DFT results

Nb13V3 in Amm2 by r2SCAN -> Fermi-level DOS projected onto Nb 4d orbitals (per eV per Nb atom) 0.87, Fermi-level DOS projected onto V 3d orbitals (per eV per V atom) 0.84
La8Ru3Ir in Cm by r2SCAN -> Fermi-level DOS projected onto La 5d orbitals (per eV per La atom) 0.73, Fermi-level DOS projected onto La 4f orbitals (per eV per La atom) 0.054, Fermi-level DOS projected onto Ru 4d orbitals (per eV per Ru atom) 0.15, Fermi-level DOS projected onto Ir 5d orbitals (per eV per Ir atom) 0.11
LaZn2Al2 in I4/mmm by r2SCAN -> Fermi-level DOS projected onto La 5d orbitals (per eV per La atom) 0.57, Fermi-level DOS projected onto La 4f orbitals (per eV per La atom) 0.071, Fermi-level DOS projected onto Zn 3d orbitals (per eV per Zn atom) 0.010, Fermi-level DOS projected onto Al 3p orbitals (per eV per Al atom) 0.26
La2YAs3 in I4/mmm by r2SCAN+rVV10 -> Fermi-level DOS projected onto La 5d orbitals (per eV per La atom) 0.038, Fermi-level DOS projected onto La 4f orbitals (per eV per La atom) 0.012, Fermi-level DOS projected onto Y 4d orbitals (per eV per Y atom) 0.029, Fermi-level DOS projected onto As 4s orbitals (per eV per As atom) 0.00, Fermi-level DOS projected onto As 4p orbitals (per eV per As atom) 0.044
Pt4Au2Si7 in C2/m by r2SCAN -> Fermi-level DOS projected onto Pt 5d orbitals (per eV per Pt atom) 0.089, Fermi-level DOS projected onto Au 5d orbitals (per eV per Au atom) 0.051, Fermi-level DOS projected onto Si 3p orbitals (per eV per Si atom) 0.14
LaMgCu2 in Pmmn by r2SCAN -> Fermi-level DOS projected onto La 4f orbitals (per eV per La atom) 0.11, Fermi-level DOS projected onto Cu 3d orbitals (per eV per Cu atom) 0.091
BaFe2AsN2 in P21/m by r2SCAN -> Fermi-level DOS projected onto Ba 5d orbitals (per eV per Ba atom) 0.14, Fermi-level DOS projected onto Fe 3d orbitals (per eV per Fe atom) 0.52, Fermi-level DOS projected onto As 4s orbitals (per eV per As atom) 0.007, Fermi-level DOS projected onto As 4p orbitals (per eV per As atom) 0.28, Fermi-level DOS projected onto N 2p orbitals (per eV per N atom) 0.28
ZrTi2NiPd3As4 in Pm by r2SCAN -> Fermi-level DOS projected onto Zr 4d orbitals (per eV per Zr atom) 0.19, Fermi-level DOS projected onto Ti 3d orbitals (per eV per Ti atom) 0.31, Fermi-level DOS projected onto Ni 3d orbitals (per eV per Ni atom) 0.13, Fermi-level DOS projected onto Pd 4d orbitals (per eV per Pd atom) 0.073, Fermi-level DOS projected onto As 4s orbitals (per eV per As atom) 0.003, Fermi-level DOS projected onto As 4p orbitals (per eV per As atom) 0.068
Ti10Ga6C in P-31m by r2SCAN -> Fermi-level DOS projected onto Ti 3d orbitals (per eV per Ti atom) 1.05, Fermi-level DOS projected onto Ga 4s orbitals (per eV per Ga atom) 0.008, Fermi-level DOS projected onto Ga 4p orbitals (per eV per Ga atom) 0.15, Fermi-level DOS projected onto C 2p orbitals (per eV per C atom) 0.090
ScInSn in P21/c by r2SCAN -> Fermi-level DOS projected onto Sc 3d orbitals (per eV per Sc atom) 0.52, Fermi-level DOS projected onto In 5s orbitals (per eV per In atom) 0.047, Fermi-level DOS projected onto In 5p orbitals (per eV per In atom) 0.22, Fermi-level DOS projected onto Sn 5s orbitals (per eV per Sn atom) 0.028, Fermi-level DOS projected onto Sn 5p orbitals (per eV per Sn atom) 0.23
La2Ni4Ge3Sb in P-4m2 by r2SCAN -> Fermi-level DOS projected onto Sb 5p orbitals (per eV per Sb atom) 0.21
Ca2AgAu in P21/m by r2SCAN -> Fermi-level DOS projected onto Ca 3d orbitals (per eV per Ca atom) 0.57, Fermi-level DOS projected onto Ag 4d orbitals (per eV per Ag atom) 0.028, Fermi-level DOS projected onto Au 5d orbitals (per eV per Au atom) 0.047